DFT results

r²SCAN+rVV10 run on HfNaKCl6 [#163] finished: formation energy relative to the convex hull = 21 meV/atom, crystal binding energy relative to isolated atoms = 4.09 eV per atom, crystal density = 2.90 g cm⁻³, formation energy E_f calculated with spin–orbit coupling (SOC) = -2.238 eV per atom
r²SCAN run on RuRh2MgO6 [#146] finished: formation energy relative to the convex hull = 40 meV/atom, crystal binding energy relative to isolated atoms = 4.96 eV per atom, crystal density = 6.76 g cm⁻³
r²SCAN run on Ga2HgO4 [#227] finished: formation energy relative to the convex hull = 48 meV/atom, crystal binding energy relative to isolated atoms = 4.06 eV per atom, crystal density = 8.17 g cm⁻³, formation energy E_f calculated with spin–orbit coupling (SOC) = -1.559 eV per atom
r²SCAN+rVV10 run on C8H13NO7 [#2] finished: formation energy relative to the convex hull = 161 meV/atom, crystal binding energy relative to isolated atoms = 4.64 eV per atom, crystal density = 1.64 g cm⁻³
r²SCAN run on Bi2CdZrO6 [R3] finished: formation energy relative to the convex hull = 48 meV/atom, crystal binding energy relative to isolated atoms = 4.81 eV per atom, crystal density = 8.03 g cm⁻³, formation energy E_f calculated with spin–orbit coupling (SOC) = -1.878 eV per atom
r²SCAN run on Sr3Th3PuN8 [R-3m] finished: formation energy relative to the convex hull = 73 meV/atom, crystal binding energy relative to isolated atoms = 5.71 eV per atom, crystal density = 7.84 g cm⁻³, formation energy E_f calculated with spin–orbit coupling (SOC) = -1.422 eV per atom
r²SCAN+U run on Ti4Ba3O9 [#5] finished: formation energy relative to the convex hull = 57 meV/atom, crystal density = 5.73 g cm⁻³
r²SCAN+rVV10 run on Gd2Cs3Br9 [#167] finished: formation energy relative to the convex hull = 0.0 meV/atom, crystal binding energy relative to isolated atoms = 3.88 eV per atom, crystal density = 4.66 g cm⁻³
r²SCAN+rVV10 run on HgBiI [#12] finished: formation energy relative to the convex hull = 22 meV/atom, crystal binding energy relative to isolated atoms = 1.79 eV per atom, crystal density = 8.29 g cm⁻³, formation energy E_f calculated with spin–orbit coupling (SOC) = -0.189 eV per atom
r²SCAN+rVV10 run on Bi3SeI7 [#156] finished: formation energy relative to the convex hull = 5 meV/atom, crystal binding energy relative to isolated atoms = 2.37 eV per atom, crystal density = 5.95 g cm⁻³, formation energy E_f calculated with spin–orbit coupling (SOC) = -0.418 eV per atom
r²SCAN+U+rVV10 run on C2H12F4N2O2V [P21] finished: formation energy relative to the convex hull = 62 meV/atom, crystal density = 2.05 g cm⁻³
r²SCAN+U+rVV10 run on FeNiCl6 [#12] finished: formation energy relative to the convex hull = 137 meV/atom, crystal density = 3.01 g cm⁻³